[r2SCAN + spin-orbit coupling] orthorhombic bismuth titanate (Aea2, orthorhombic): valence-band spin-splitting energy = 9 meV, conduction-electron spin splitting = 64 meV, spin-splitting parameter α of the conduction band = 0.64 eV Å
[r²SCAN] tetragonal Al3 Ga4 La2 Mg1 (P4̄m2, tetragonal): Vzz at the La nucleus = 4.54 ×10²¹ V/m², EFG asymmetry (La) = 0.52, La quadrupolar coupling magnitude = 22.6 MHz, position of the highest-frequency peak in the lanthanum NQR spectrum = 4.71 MHz, Vzz at the Mg nucleus = -0.98 ×10²¹ V/m², EFG asymmetry (Mg) = 0.00
[r²SCAN] Na5Nd4Ge4O16F (I-4) (remark: 4f levels left out): energy above the convex hull = 4 meV atom⁻¹, mass per unit volume = 5.06 g cm⁻³
[r²SCAN] Ca2PdAu (Fm-3m): lowest zone-center optical phonon frequency (negative if imaginary) = 54.66 cm⁻¹
[HSE] rhombohedral calcium hafnate (CaHfO₃) (R3̄, rhombohedral), (0001)-oriented surface, 10.1 Å film: mean NN distance = 2.093 Å, film thickness measured between the outermost atomic centers = 8.617 Å, minimum atomic pair distance r_min = 2.033 Å
[r2SCAN+rVV10 with HSE06 band edges] P63mc ZnS(0001)A on P-3m1 La2O3(0001): hole barrier from ZnS into La₂O₃ = 1.24 eV, electron barrier from La₂O₃ into ZnS = -0.589 eV
[r2SCAN + spin-orbit coupling] trigonal strontium metavanadate (SrV₂O₆) (P3̄1m, trigonal): undoped Seebeck coefficient at 900 K = -320 μV K⁻¹
[r2SCAN + spin-orbit coupling] tetragonal Sn4 Ti1 V1 (I4/mcm, tetragonal): orbital magnetic moment of vanadium with spins along c = -0.030 Bohr magnetons, orbital moment of Ti for a-axis magnetisation = -0.024 Bohr magnetons, orbital moment of V for a-axis magnetisation = -0.026 Bohr magnetons